Within r²SCAN, α-Sr₃(PO₄)₂ (at a temperature of 300 K) is found to have a median phonon group velocity (heat-carrying modes) of 2.7 km s⁻¹ and a κ-weighted median phonon relaxation time of 2.0 ps.
Ge₂Bi₂Te₅ (space group P1, no. 1) (P1 ordering, 61% unlike pairs) was studied in GGA-PBEsol, where its configurational energy (Cm ordering taken as zero) equals -2.285 meV per atom.